First-principles data

r2SCAN+rVV10 predicts that CuI<sub>2</sub>O<sub>2</sub>Sr<sub>2</sub> (space group I4/mmm, #139) has an rms atomic displacement of strontium per Cartesian direction at 298 K of 0.092 Å, an rms atomic displacement of copper per Cartesian direction at 298 K of 0.085 Å, an rms atomic displacement of oxygen per Cartesian direction at 298 K of 0.094 Å and an rms atomic displacement of iodine per Cartesian direction at 298 K of 0.108 Å.

r²SCAN gives Mg2ZnWN4 (space group I-42m) an rms atomic displacement of magnesium per Cartesian direction at 298 K of 0.075 Å, an rms atomic displacement of zinc per Cartesian direction at 298 K of 0.080 Å, an rms atomic displacement of tungsten per Cartesian direction at 298 K of 0.056 Å and an rms atomic displacement of nitrogen per Cartesian direction at 298 K of 0.073 Å.

r2SCAN+rVV10 predicts that LiBrO<sub>4</sub>·3H<sub>2</sub>O (space group P6<sub>3</sub>mc, #186) has an rms atomic displacement of lithium per Cartesian direction at 298 K of 0.141 Å, an rms atomic displacement of hydrogen per Cartesian direction at 298 K of 0.202 Å, an rms atomic displacement of bromine per Cartesian direction at 298 K of 0.114 Å and an rms atomic displacement of oxygen per Cartesian direction at 298 K of 0.145 Å.

r2SCAN+rVV10 predicts that As<sub>2</sub>Ca<sub>4</sub>Te (space group Fd-3m, #227) has an rms atomic displacement of calcium per Cartesian direction at 298 K of 0.131 Å, an rms atomic displacement of arsenic per Cartesian direction at 298 K of 0.126 Å and an rms atomic displacement of tellurium per Cartesian direction at 298 K of 0.139 Å.